Calculated properties

tetragonal In₆P₃As₂Sb (No. 115); DFT (PBEsol); formation energy: -0.2 eV/atom
triclinic C₄H₂₂Cl₃NdO₁₀ (No. 2); r²SCAN+rVV10; conduction-band effective mass 21° off the bc-plane normal: 0.58 m0; conduction-band effective mass at 15° from [1−11]: 0.71 m0; conduction-band effective mass at 10° from [111]: 0.77 m0
monoclinic Mg₃SeS₂ (No. 9); r2SCAN meta-GGA; Pugh's ratio B/G: 2.82; speed of longitudinal sound waves: 5.75 km/s; v_t: 2.82 km/s; v_m: 3.17 km/s; θ_Debye: 328 K; minimum phonon thermal conductivity: 0.77 W/m-K
Rh2Sb (Pnma), neutral Sb-on-Rh antisite (site 2 of 2), 24-atom cell, Rh-rich; DFT (PBEsol); formation energy: 3.8 eV
Ti3Co2Cu (P4/mmm), -3% biaxial strain in the (001) plane; DFT (PBEsol); min. optical phonon freq. at Γ (imag. as negative): 92.78 cm-1
Bi2Te3-type indium(III) telluride (No. 166), uniaxial strain ∥ [11-20]: +4.5%, transverse dimensions constant; r²SCAN+D3(BJ); min. optical phonon freq. at Γ (imag. as negative): -58.21 cm-1
alpha-Al2O3 (R-3c), N on O's site next to interstitial Cu; HSE06 hybrid DFT (remark: N_O–Cu_i(+5) may not be converged); metastable transition level ε(4+/5+) measured from the VBM: 0.19 eV; metastable transition level ε(4+/5+) measured down from the CBM: 7.91 eV
hexagonal ordered In₀.₂₅Al₀.₇₅Te (No. 186), T/K = 600; r²SCAN+rVV10; median speed of heat-carrying phonons along the lowest-κ direction: 1.2 km/s; median τ_ph (heat carriers, lowest-κ direction): 33 ps
R-3 La4Ti3O12(01-12) on P42/mnm TiO2(101); r²SCAN+rVV10 with HSE06 band edges; band offset VBM(La₄Ti₃O₁₂) − VBM(TiO₂): -0.53 eV; band offset CBM(La₄Ti₃O₁₂) − CBM(TiO₂): 0.60 eV
orthorhombic ordered PbZr₀.₂Ti₀.₈O₃ (No. 35); r2SCAN meta-GGA; elastic modulus c11: 260 GPa; elastic modulus c12: 65.7 GPa; elastic modulus c13: 73.8 GPa; elastic modulus c22: 261 GPa; elastic modulus c23: 73.8 GPa; elastic modulus c33: 58.8 GPa
Ba2NiSi3 (Pmm2); HSE06 hybrid DFT; Debye temperature derived from elastic moduli: 328.1 K
monoclinic K₃Sm₂SbTe₆ (No. 12); r²SCAN+rVV10; effective mass of electrons: 1.40 m0
monoclinic palladium copper telluride Pd₆CuTe (No. 12); r2SCAN meta-GGA; lightness in the CIE L*a*b* color space: 83; color coordinate a*: 0.00; b* value: 6; CIELAB chroma C*: 6
tetragonal intermetallic SrCa₂LaPt (No. 123); r2SCAN meta-GGA; formation energy: -0.5 eV/atom
rhombohedral MgSi₁₀C₁₀(10-14) (No. 160); r2SCAN meta-GGA (remark: may be polar); E_surf: 3.5 J/m2
triclinic silver copper indium telluride AgCu₃In₄Te₈ (No. 1); r2SCAN meta-GGA; orientationally averaged static dielectric constant ε(0): 13.7; mean polar optical phonon energy: 20 meV; mean phonon frequency: 14 meV
SrPt6B2 (P6/mmm); r2SCAN meta-GGA; V_zz(Sr): 8.41 ×10²¹ V/m²; Sr quadrupolar asymmetry parameter η_Q: 0.00; absolute value of the nuclear quadrupole coupling constant of strontium: 62.0 MHz; frequency of the uppermost Sr NQR line: 10.3 MHz; B quadrupolar asymmetry parameter η_Q: 0.00
hexagonal lanthanum titanium silicide LaTiSi₃ (No. 194); r2SCAN meta-GGA; lightness in the CIE L*a*b* color space: 74; color coordinate a*: 2; b* value: -7; CIELAB chroma C*: 8
rhombohedral iron osmium boride Fe₂OsB₃ (No. 155); DFT (PBEsol); c33: 693.1 GPa; c44: 205.9 GPa; Poisson's ratio (Voigt–Reuss–Hill average): 0.262; v_L (polycrystal): 7.379 km/s; transverse elastic wave velocity in the polycrystal: 4.190 km/s; Debye temperature derived from elastic moduli: 672.0 K
orthorhombic Al₅P₃Se₃ (No. 25), T/K = 300; r2SCAN meta-GGA; median v_g of heat-carrying phonons along the κ_max direction: 2.2 km/s; median τ_ph (heat carriers, highest-κ direction): 19 ps
tetragonal PdHg (101)/orthorhombic SrSnO₃ (010) junction; r²SCAN+rVV10; shortest distance across the interface: 2.31 Å; interface dipole barrier: 0.16 eV
orthorhombic zirconium aluminum carbide Zr₄AlC₂ (No. 63); r2SCAN meta-GGA; average Bader volume per Zr atom: 15.2 Å^3; average Bader volume per Al atom: 25.4 Å^3; average Bader volume per C atom: 15.6 Å^3
La2Mg4NiPd (Amm2); r2SCAN meta-GGA; compression modulus: 55 GPa
rhombohedral arsenic trioxide (As₂O₃) (No. 160), -1% uniaxial strain parallel to [1-100]; HSE06+D3; effective mass of electrons: 0.41 m0
CuMnTeO6 (P42nm), at 300 K; r²SCAN+U; cubic-to-harmonic force ratio in percent at classical thermal displacements: 15; four-phonon percentage of the total scattering rate of heat-carrying phonons: 4; coherence contribution to lattice thermal conductivity in percent: 3
orthorhombic CaAg (010)/body-centered cubic W (111) junction; r²SCAN+rVV10; interface separation energy: 2.46 J/m2; shortest distance across the interface: 2.94 Å; contact potential difference: -1.31 eV
skutterudite cobalt triarsenide, germanium replacing arsenic (Ge(As)); r²SCAN with HSE06 band edges; transition level ε(-/0) measured from the VBM: 0.00 eV; transition level ε(-/0) measured down from the CBM: 0.61 eV
monoclinic intermetallic Pd₄Au₃Ga₂ (No. 12); r2SCAN meta-GGA; lightness in the CIE L*a*b* color space: 79; color coordinate a*: 3; b* value: 9; CIELAB chroma C*: 9
UO2(SeO4) (P21/c); r2SCAN meta-GGA; energy above the convex hull: 0.0 meV/atom; atomisation energy per atom: 5.08 eV/atom; crystallographic density D_x: 5.45 g cm⁻³; E_form (SOC): -1.961 eV/atom [measured: UO2(SeO4) (α): formation enthalpy = -1539.3 kJ/mol (single crystal, 298.15 K, solution calorimetry)]
monoclinic C₈H₁₄B₂F₈N₂ (No. 14); r²SCAN+SOC; r2SCAN+SOC band gap: 3.70 eV
hexagonal tungsten bronze iron(III) fluoride; r²SCAN+U; maximum sphere-projected spin moment: 4.10 μB; energy of the most stable non-altermagnetic spin configuration with respect to the most stable altermagnetic one: -0.1 meV per magnetic atom [measured: FeF3 (pyrochlore, Fd-3m): ordered moment = 3.32 μB (for Fe, neutron diffraction)]
AgGeO3 (Pmma); r²SCAN+rVV10; effective mass of electrons: 1.70 m0